First-principles data

MgSnI4 (C2/m) by HSE06+D3 -> cell volume V (Z = 2) 429.7 Å³